crystal; space group; functional; unit-cell volume [Å³]; number of formula units Z
ScInGa2N4; C2/m; PET-OMat-S+D3(BJ) (machine-learned potential); 172.2; 2